(0 0 1) La2BiTe surface [I4_1/amd], 9.7 Å slab
functional: HISS
remark: doubtful: it includes the strain energy of another functional's geometry
surface energy: 0.46 J/m²

TaAu [Cmme], at 20 gigapascals
functional: WC
lowest optical phonon at the zone centre (negative if imaginary): 66.96 cm⁻¹

GaB3N2Sb2 [Pm]
functional: PET-OMat-S (machine-learned potential)
remark: doubtful: it includes the strain energy of another functional's geometry
formation energy: 0.32 eV per atom

Y3Rh4P4 [Immm]
functional: r2SCAN
colour CIELAB (L*): 74
colour CIELAB (a*): -1
colour CIELAB (b*): 0.00
colour CIELAB (C*): 1

HgZn4STe4 [R3m], under uniaxial strain of +0.5% in the [1-100] direction
functional: Stillinger-Weber (force field)
lowest optical phonon at the zone centre (negative if imaginary): 30.36 cm⁻¹

PdNiGe [P4/nmm], under uniaxial strain of +1.5% in the [110] direction
functional: r2SCAN
remark: without LO-TO splitting
highest zone-center phonon: 293 cm⁻¹

(11-20) K4ZnSb2 surface [R-3m], 8.9 Å slab
functional: HSE12
theoretical smallest direct gap: 1.028 eV

Ca2HgCl6 [C2/m]
functional: r2SCAN+rVV10
nearest neighbours (Hg–Cl): 2.69 Å
nearest neighbours (Ca–Cl): 2.72 Å

La3FeC3 [Cmcm]
functional: r2SCAN
resistivity times mean free path along worst axis: 74.8 ×10⁻¹⁶ Ω m²

Zr3In [Pm-3m]
functional: r2SCAN
superconducting temperature at other mu star (0.10): 0.95 K
superconducting temperature at other mu star (0.16): 0.17 K

Al3BN2Sb2 [Cm]
functional: PBEsol
lowest optical phonon at the zone centre (negative if imaginary): 68.75 cm⁻¹

RbSbP2S6 [P21]
functional: r2SCAN+rVV10
mean Bader charge (Rb): 0.84 e
mean Bader charge (Sb): 1.34 e
mean Bader charge (P): 1.37 e
mean Bader charge (S): -0.82 e

monoclinic HfO2, Si–S complex (SiHf–SO)
functional: r2SCAN
remark: S_O–Si_Hf(+4) has rearranged away from the named sites; a level of S_O–Si_Hf may be missing
transition level above valence band (+4/0): 1.33 eV

KRbU2O6 [Fm-3m], under uniaxial strain of +3% in the [111] direction
functional: sX-LDA
remark: doubtful: the result may have an error that comes from the set-up or the analysis
onset of strong absorption (10 per μm): 6.056 eV
reflectance at 589 nm: 11.24 %
refractive index at 589 nm: 2.009
extinction coefficient at 589 nm: 0.000
refractive index at 193 nm: 2.791
extinction coefficient at 193 nm: 0.476

Y2Rh2Al3 [C2/m]
functional: r2SCAN
states at the Fermi level per eV per atom of its element (Y 4d): 0.59
states at the Fermi level per eV per atom of its element (Rh 4d): 0.30
states at the Fermi level per eV per atom of its element (Al 3p): 0.36

Y2Ir2In [Immm]
functional: SCAN+rVV10
formation energy: -0.92 eV per atom